AM05 gives Al$_{5}$CoLa in P4/mmm (at 3 GPa) an atomic volume of 17.5 Å³ per atom. r2SCAN predicts that Cu$_{3}$Ni$_{2}$Pd in R-3m has a palladium site moment of 0.05 μ_B. r2SCAN gives a neutral vacant bromine site (next to 8 Br, 2 La, 1 Na and 1 Sr) in Br$_{6}$LaNaSr in P3 (27-atom supercell) a cell spin magnetic moment of 1 μ_B and a largest local magnetic moment (spin contribution) of 0.240 μ_B. r2SCAN+D3(BJ) gives HfSe$_{2}$Te$_{2}$Zr in P-3m1 (+1% isotropic strain within the (0001) plane) a N(E) within ~0.2 eV of E$_{F}$ of 0.192 states/eV per atom, a strain-induced change in total energy of 2.030 meV atom⁻¹ and an average in-plane stress (σ$_{xx}$ + σ$_{yy}$)/2 (tensile > 0) of 1.036 GPa. r2SCAN gives MoPt$_{6}$Rh$_{5}$ in Immm an EFG tensor eigenvalue V$_{zz}$ for Mo of -0.85 ×10²¹ V/m², a Mo quadrupolar coupling magnitude of 0.454 MHz and a highest pure quadrupole resonance frequency of molybdenum of 0.136 MHz. r2SCAN+rVV10 gives In15Bi4Sb in P4/mmm a real part of the relative permittivity at 633 nm of -31 and an optical dielectric constant (imaginary part, 633 nm) of 21. r2SCAN with HSE06 band edges predicts that C on O's site in gamma-Y2Si2O7 in P21/c (site 2a at 0 0 0, in the growth that favours it most) (remark: further charges may be stable) has a formation energy at the VBM for charge state +4 of -5.42 eV, a formation energy at the VBM for charge state +3 of -2.27 eV, a formation energy at the VBM for charge state +1 of 2.06 eV, a formation energy at the VBM for charge state 0 of 3.68 eV, a formation energy at the VBM for charge state -1 of 7.43 eV and a formation energy at the VBM for charge state -2 of 12.10 eV. r2SCAN+rVV10 predicts that the orthorhombic V$_{2}$MoO$_{8}$(100)/cubic Si(100) interface, coincidence cell 2 has a shortest film–substrate distance of 1.71 Å. r2SCAN predicts that CsRb2Ag3P2 in R-3m has a bulk elastic modulus of 25 GPa. r2SCAN gives CaMgAuAl in Cmc21 a DOS at the Fermi level (SOC included) of 0.40 per eV per atom. r2SCAN+rVV10 gives Al$_{4}$CdMnSe$_{8}$ in P-4 a maximum spin moment within an atomic sphere of 4.32 μ_B. r2SCAN with HSE06 band edges gives arsenic-site chromium in AgAsO$_{4}$Sr in Cmcm (host decomposition products as atomic reservoirs) a formation energy at the VBM for charge state +1 of -0.92 eV and a formation energy at the VBM for charge state -1 of 3.69 eV. SOGGA11 predicts that InPd$_{2}$Pt in P4/mmm has a C$_{13}$ of 142.4 GPa, a C$_{33}$ of 200.3 GPa, a C$_{44}$ of 73.32 GPa, a direction-averaged ω$_{p}$ of 5.023 eV, a free-carrier plasma energy in the ab plane of 4.795 eV and a c-axis Drude plasma frequency of 5.451 eV. MN15-L gives HSScSe in Cmc2$_{1}$ a directionally averaged hole effective mass (harmonic mean) of 0.555 m₀ and a median photon energy of the optical transitions of 5.876 eV. HSE06 gives kesterite BeCu$_{2}$S$_{4}$Sn a theoretical direct gap E$_{g}$^dir of 1.87 eV, a theoretical E$_{gap}$ with SO coupling of 1.87 eV, a crystal density of 4.28 g/cm³ and an energy above the convex hull of competing phases of -6 meV atom⁻¹. r2SCAN+rVV10 gives amorphous Al70Nb24La6 oxide (remark: a learned potential made the glass) a constant-volume specific heat (harmonic approximation, 500 K) of 0.751 J/g·K and a constant-volume specific heat (harmonic approximation, 600 K) of 0.787 J/g·K. r2SCAN predicts that Fe$_{4}$TaTi in F-43m has a Ti 3d PDOS per atom integrated over occupied states of 2.9, a mean energy of the filled titanium 3d states measured from the Fermi level of -2.19 eV, a Ta 5d PDOS per atom integrated over occupied states of 4.1, a mean energy of the filled tantalum 5d states measured from the Fermi level of -2.75 eV, a Fe 3d PDOS per atom integrated over occupied states of 6.8 and a mean energy of the filled iron 3d states measured from the Fermi level of -2.77 eV. r2SCAN+rVV10 predicts that Fm-3m RbF(100) on Cmcm Ta3N5(001) has a work per unit area to separate the interface into two free surfaces of 0.978 J/m^2, a shortest film–substrate distance of 2.07 Å and an interface dipole barrier of -2.13 eV. HSE06 predicts that C16H8F8I4S2 in P-1 has a theoretical direct gap E$_{g}$^dir of 4.23 eV, a theoretical E$_{gap}$ with SO coupling of 4.11 eV and a theoretical smallest direct gap including spin–orbit coupling (SOC) of 4.20 eV. r2SCAN gives Bi$_{2}$O$_{11}$Sr$_{6}$ in P1 a theoretical VBM–CBM gap of 2.06 eV. r2SCAN with HSE06 band edges gives bismuth-site cerium in tetragonal scheelite bismuth vanadate in I4$_{1}$/a an E$_{ZPL}$ (hole capture, initial charge 0) of 1.87 eV, a Franck-Condon shift d$_{FC}$ for capture of a hole by a center of charge 0 of 0.60 eV, a mean phonon energy of the q → q + 1 hole-capture transition with q = 0 of 70 meV, a S (Huang–Rhys, lower bound) for h⁺ capture at q = 0 of 8.6, a classical activation barrier to radiationless hole capture at a centre of charge 0 of 0.67 eV and an emission peak energy for radiative hole capture in charge state 0 of 1.27 eV. r2SCAN+U gives AlO$_{6}$VW in P-31c a shortest Al–O bond length of 1.90 Å, a shortest W–O bond length of 1.92 Å and a shortest V–O bond length of 2.05 Å. r2SCAN+U+rVV10 gives Cl$_{8}$Cs$_{3}$KMn$_{2}$ in P-3m1 an electron density-of-states effective mass of 0.56 m₀, an effective density of states for electrons at T = 300 K of 1e+19 cm⁻³, a gap to the next-higher conduction band in the same spin channel of 0.37 eV, an effective mass of holes of 8.2 m₀, a valence band DOS mass of 12 m₀ and an effective density of states in the valence band at 300 K of 1e+21 cm⁻³. r2SCAN+U gives Cs$_{2}$NiF$_{6}$ (cesium hexafluoronickelate(IV)) in Fm-3m an EFG tensor eigenvalue V$_{zz}$ for Cs of 0.00 ×10²¹ V/m², an EFG tensor eigenvalue V$_{zz}$ for Ni of 0.00 ×10²¹ V/m², an EFG tensor eigenvalue V$_{zz}$ for F of 21.6 ×10²¹ V/m² and a F quadrupolar asymmetry parameter η$_{Q}$ of 0.00.